Simulation summary

Q: What does DFT-r2SCAN give for Ag4AuZn10 (C2/m)?
A: The unit cell volume (Z = 2) is 485.1 Å³.

Task: estimate the PBE+U result for monoclinic Li2Mn9O19 (lithium manganese oxide) (C2/m).
Answer: unit cell volume (60 atoms) 660.6 Å³

Q: What does DFT (LDA) give for orthorhombic Ti6Ge5 (titanium germanide) (Ibam)?
A: The unit cell volume (Z = 4) is 662.6 Å³.

Q: What does DFT-r2SCAN give for rhombohedral ZnMn2TiO6 (zinc manganese titanium oxide) (R3)?
A: The unit cell volume (hexagonal axes, Z = 3) is 304.9 Å³.